DFT results

compound, symmetry, method, remark, result
CsRbLiInCl₆, F4̄3m, r2SCAN+D3(BJ), -, cell volume 1051 Å³; number of formula units Z 4
In₆GeBr₈, R3̄, r2SCAN+rVV10, -, cell volume (hexagonal axes) 1509 Å³; number of formula units Z 3
thallium mercury selenide Tl₂HgSe₂, Pbam, N12, -, cell volume 321.6 Å³; number of atoms in the cell 10
lanthanum iron bismuth oxide LaFe₂BiO₆, R32, CHGNet 0.3.0 (machine-learned potential), -, "cell volume (hexagonal axes, Z = 3) 371.7 Å³"
C10H17O2PS, C2, r2SCAN+rVV10, -, cell volume (Z = 4) 1112 Å³; volume per atom 8.970 Å³
CdCl2-type NiCl2, R-3m, r2SCAN+rVV10, -, "cell volume (hexagonal axes, 9 atoms) 175.7 Å³"
Al2Ga4P2As3Sb, Cm, PET-MAD-S 1.6 (machine-learned potential), -, cell volume (Z = 2) 550.6 Å³
ruthenium bismuth aluminum oxide RuBi₂AlO₆, R3̄, MACE-MPA-0 (machine-learned potential), -, "cell volume (hexagonal axes, Z = 3) 362.0 Å³"
YCd₂Al₂ intermetallic, I4/mmm, r2SCAN+SOC, -, cell volume (Z = 2) 215.3 Å³
strontium indium arsenide Sr₃In₂As₄, Pnnm, r2SCAN+rVV10, -, cell volume 513.4 Å³; number of formula units Z 2
bismuth niobate, I4₁/a, AM05, -, cell volume 320.7 Å³; number of formula units Z 4; volume per atom 13.36 Å³
TbMn₄Au intermetallic, F4̄3m, DFT (PBEsol), not the ground state, cell volume 337.9 Å³; number of atoms in the cell 24